Calculated properties

Task: estimate the r2SCAN+U ΔSCF, scaled to measurement result for AlCaLiN2 (P-1).
Answer: estimated energy of the first Ce³⁺ 4f–5d absorption band 1.54 eV

Q: What does r2SCAN+SOC give for FeMg2Na3O6 (C2/m)?
A: The spin part of the magnetisation is 0.28 T.

Q: What does r²SCAN give for Ga2Mg3Ni4 (C2/m)?
A: The mean Bader basin volume V_Bader of Mg is 6.4 Å3, the mean Bader basin volume V_Bader of Ni is 19.7 Å3 and the mean Bader basin volume V_Bader of Ga is 18.6 Å3.

Q: What does r2SCAN+rVV10 give for As3Ba6O (Cmc21)?
A: The principal component of the electric field gradient at the oxygen site is -0.85 ×10²¹ V/m², the η of the EFG at O is 0.01, the absolute value of eQV_zz/h at the oxygen nucleus is 0.524 MHz and the highest zero-field quadrupole resonance frequency of the O nuclei is 0.157 MHz.